DFT results

revTPSS gives Tl6SeI4 (space group P4/mnc) a conventional cell volume (Z = 2) of 830.5 Å³.
r²SCAN gives Sr2LuTaO6 (space group Fm-3m) a cell volume (Z = 4) of 564.4 Å³.
r²SCAN predicts that CaLaAsTe (space group R3m) has a conventional cell volume (hexagonal axes, Z = 3) of 374.6 Å³.
r²SCAN+rVV10 gives Cu2NiWS6 (copper nickel tungsten sulfide) (space group P1) a unit cell volume of 414.8 Å³ and a number of formula units Z of 2.